We ran r2SCAN on Ti₆O (P-31m, trigonal) and found that its Ti 3d projected DOS at the Fermi level (states/eV per Ti atom) is 0.68 and its O 2p projected DOS at the Fermi level (states/eV per O atom) is 0.015.
When ScMg₂Zn₃ (P-3m1, trigonal) is calculated with r2SCAN, the Sc 3d projected DOS at the Fermi level (states/eV per Sc atom) is 0.73 and the Zn 3d projected DOS at the Fermi level (states/eV per Zn atom) is 0.006.
When β′-Ni₂TiAl is calculated with r2SCAN, the Ni 3d projected DOS at the Fermi level (states/eV per Ni atom) is 0.78, the Ti 3d projected DOS at the Fermi level (states/eV per Ti atom) is 1.18 and the Al 3p projected DOS at the Fermi level (states/eV per Al atom) is 0.36.
We ran r2SCAN on LaPdBN (P4/nmm, tetragonal) and found that its La 5d projected DOS at the Fermi level (states/eV per La atom) is 0.57, its La 4f projected DOS at the Fermi level (states/eV per La atom) is 0.10, its Pd 4d projected DOS at the Fermi level (states/eV per Pd atom) is 0.27, its B 2p projected DOS at the Fermi level (states/eV per B atom) is 0.32 and its N 2p projected DOS at the Fermi level (states/eV per N atom) is 0.11.
When TaVCrRu (P4mm, tetragonal) is calculated with r2SCAN, the Ta 5d projected DOS at the Fermi level (states/eV per Ta atom) is 0.19, the V 3d projected DOS at the Fermi level (states/eV per V atom) is 0.33, the Cr 3d projected DOS at the Fermi level (states/eV per Cr atom) is 0.31 and the Ru 4d projected DOS at the Fermi level (states/eV per Ru atom) is 0.19.
When Ca₂LaAu₃ (P4/mmm, tetragonal) is calculated with r2SCAN, the Ca 3d projected DOS at the Fermi level (states/eV per Ca atom) is 0.52, the La 5d projected DOS at the Fermi level (states/eV per La atom) is 0.95, the La 4f projected DOS at the Fermi level (states/eV per La atom) is 0.15 and the Au 5d projected DOS at the Fermi level (states/eV per Au atom) is 0.066.
We ran r2SCAN on PdCu₄Au (F-43m, cubic) and found that its Pd 4d projected DOS at the Fermi level (states/eV per Pd atom) is 0.47, its Cu 3d projected DOS at the Fermi level (states/eV per Cu atom) is 0.13 and its Au 5d projected DOS at the Fermi level (states/eV per Au atom) is 0.16.
We ran r2SCAN on VNiIrGa (I-4m2, tetragonal) and found that its V 3d projected DOS at the Fermi level (states/eV per V atom) is 0.54, its Ni 3d projected DOS at the Fermi level (states/eV per Ni atom) is 0.24, its Ir 5d projected DOS at the Fermi level (states/eV per Ir atom) is 0.20, its Ga 4s projected DOS at the Fermi level (states/eV per Ga atom) is 0.009 and its Ga 4p projected DOS at the Fermi level (states/eV per Ga atom) is 0.092.
We ran r2SCAN on CuMnSeS (R3m) and found that its Cu 3d projected DOS at the Fermi level (states/eV per Cu atom) is 0.53, its Mn 3d projected DOS at the Fermi level (states/eV per Mn atom) is 0.26, its Se 4p projected DOS at the Fermi level (states/eV per Se atom) is 0.79 and its S 3p projected DOS at the Fermi level (states/eV per S atom) is 0.29.
When Ni5PdSbTe2 (I4mm) is calculated with r2SCAN, the Ni 3d projected DOS at the Fermi level (states/eV per Ni atom) is 0.55, the Pd 4d projected DOS at the Fermi level (states/eV per Pd atom) is 0.24, the Sb 5s projected DOS at the Fermi level (states/eV per Sb atom) is 0.036, the Sb 5p projected DOS at the Fermi level (states/eV per Sb atom) is 0.30, the Te 5s projected DOS at the Fermi level (states/eV per Te atom) is 0.025 and the Te 5p projected DOS at the Fermi level (states/eV per Te atom) is 0.40.
We ran r2SCAN on YZrAs (P4/nmm) and found that its Y 4d projected DOS at the Fermi level (states/eV per Y atom) is 0.77, its Zr 4d projected DOS at the Fermi level (states/eV per Zr atom) is 0.67, its As 4s projected DOS at the Fermi level (states/eV per As atom) is 0.006 and its As 4p projected DOS at the Fermi level (states/eV per As atom) is 0.038.
When CeAc4N5 (I4) is calculated with r2SCAN, the Ce 5d projected DOS at the Fermi level (states/eV per Ce atom) is 0.062, the Ce 4f projected DOS at the Fermi level (states/eV per Ce atom) is 3.16, the Ac 6d projected DOS at the Fermi level (states/eV per Ac atom) is 0.10, the Ac 5f projected DOS at the Fermi level (states/eV per Ac atom) is 0.018 and the N 2p projected DOS at the Fermi level (states/eV per N atom) is 0.015.